Calculated properties

YCuAsH (P3m1, #156) by GGA-PBE -> magnetic moment per formula unit 0.00 μB
RbBe4Sb3 (R-3m, #166) by r²SCAN -> magnetic moment per formula unit 0.00 μB
Sc5SiTe5 (C2/m, #12) by r²SCAN -> magnetic moment per formula unit 0.00 μB
LiAgRuCl6 (P-31c, #163) by r²SCAN -> magnetic moment per formula unit 0.00 μB
Ta3SnB (Cmcm, #63) by r²SCAN -> magnetic moment per formula unit 0.00 μB
calcium ferrite-type CaAl2O4 by HSE -> magnetic moment per formula unit 0.00 μB
LiTaO2 (R3m, #160) by r²SCAN -> magnetic moment per formula unit 0.00 μB
TiWB4 (Immm, #71) by r²SCAN -> magnetic moment per formula unit 0.00 μB
Cs2AgCl4 (I4/mmm, #139) by vdW-DF3-opt2 -> magnetic moment per formula unit 0.00 μB
MnIBr4 (C2/c, #15) by r²SCAN+U+rVV10 -> magnetic moment per formula unit 4.00 μB
RbV(HPO3)2 (Cmc2_1, #36) by r²SCAN+U (remark: the magnetic order is undecided) -> magnetic moment per formula unit 2.00 μB
Ni3O2(BO3) (P2/m, #10) by r²SCAN+U (remark: the magnetic order is undecided) -> magnetic moment per formula unit 5.00 μB